Calculated properties

## CaWO4 [I41/a]
HSE06 hybrid DFT results
total magnetic moment per formula unit: 0.00 μ_B

## double perovskite Ca2NiWO6
r2SCAN+U results
total magnetic moment per formula unit: 0.00 μ_B

## WRuCo2 [I-4m2, tetragonal]
HSE12s results
remark: another spin order may be lower
total magnetic moment per formula unit: 4.38 μ_B

## Ca2CoMoO6 [I4/m, tetragonal]
r2SCAN meta-GGA results
remark: another spin order may be lower
total magnetic moment per formula unit: 3.0 μ_B

## PbBiFeZrO6 [Imm2, orthorhombic]
HSEsol results
remark: another spin order may be lower
total magnetic moment per formula unit: 5.0 μ_B

## BiVS4 [P-6m2, hexagonal]
DFT-LDA results
total magnetic moment per formula unit: 0.45 μ_B

## CoNiPd3 [P21/m, monoclinic]
r2SCAN meta-GGA results
total magnetic moment per formula unit: 3.89 μ_B

## MnAuF3 [I4/mmm, tetragonal]
r2SCAN+U results
remark: the magnetic order is undecided
total magnetic moment per formula unit: 4.36 μ_B

## Cs2CuO2 [I4/mmm]
DFT (PBE) results
remark: other calculations of this phase find no net moment
total magnetic moment per formula unit: 1.00 μ_B

## NiCo6Ge [P-6m2, hexagonal]
HSE06 hybrid DFT results
remark: another spin order may be lower
total magnetic moment per formula unit: 12.02 μ_B

## Li2TlCuF6 [R-3, rhombohedral]
r2SCAN meta-GGA results
total magnetic moment per formula unit: 0.00 μ_B

## CuF2 [Pbca]
optB88-vdW results
total magnetic moment per formula unit: 0.00 μ_B

## HfZrS6 [Pm]
r2SCAN+D4 results
total magnetic moment per formula unit: 0.00 μ_B

## Li2ZrBr4Cl2 [C2/m]
r2SCAN meta-GGA results
total magnetic moment per formula unit: 0.00 μ_B

## K2Ba2TeS4 [C2/m]
r2SCAN meta-GGA results
total magnetic moment per formula unit: 0.00 μ_B

## Co2RuAl2 [C2/m, monoclinic]
DFT (PBEsol) results
remark: another spin order may be lower
total magnetic moment per formula unit: 2.54 μ_B

## Co2PtNi8 [C2/m, monoclinic]
r2SCAN meta-GGA results
total magnetic moment per formula unit: 9.88 μ_B

## WB3 [P-3m1, trigonal]
r2SCAN meta-GGA results
total magnetic moment per formula unit: 0.00 μ_B

## Mo3CrGa2C2 [P3m1, trigonal]
r2SCAN meta-GGA results
total magnetic moment per formula unit: 2.39 μ_B

## La3Pd4Si4 [Immm, orthorhombic]
r2SCAN meta-GGA results
total magnetic moment per formula unit: 0.00 μ_B

## Zr3V2CN4 [P3m1, trigonal]
r2SCAN meta-GGA results
remark: another spin order may be lower
total magnetic moment per formula unit: 2.58 μ_B

## BiMgO3F [Amm2, orthorhombic]
r2SCAN meta-GGA results
total magnetic moment per formula unit: 0.00 μ_B

## Pb2Lu2O7 [Fd-3m, cubic]
HSE06 hybrid DFT results
total magnetic moment per formula unit: 0.00 μ_B

## MoMnCo2 [P4/mmm]
r2SCAN meta-GGA results
total magnetic moment per formula unit: 6.82 μ_B

## Li24CuZn7P4 [P3m1, trigonal]
r2SCAN meta-GGA results
total magnetic moment per formula unit: 0.00 μ_B

## NaCrF3 perovskite
r2SCAN+U results
remark: the magnetic order is undecided
total magnetic moment per formula unit: 4.0 μ_B

## Ca2LaFeO6 [Fm-3m, cubic]
SCAN results
remark: not the ground state
total magnetic moment per formula unit: 3.0 μ_B

## K3Ba2P [R-3m, rhombohedral]
r2SCAN meta-GGA results
remark: the magnetic order is undecided
total magnetic moment per formula unit: 0.46 μ_B

## Ag2YBiS4 [R-3m, rhombohedral]
r2SCAN meta-GGA results
total magnetic moment per formula unit: 0.00 μ_B

## Nd2MgSnO6 [P21/c, monoclinic]
HSE06 hybrid DFT results
remark: 4f moments left out
total magnetic moment per formula unit: 0.00 μ_B

## WMoN [Pbcm, orthorhombic]
r2SCAN meta-GGA results
total magnetic moment per formula unit: 0.00 μ_B

## CaCu5-type LaNi5 [P6/mmm, hexagonal]
rVV10 results
total magnetic moment per formula unit: 1.4 μ_B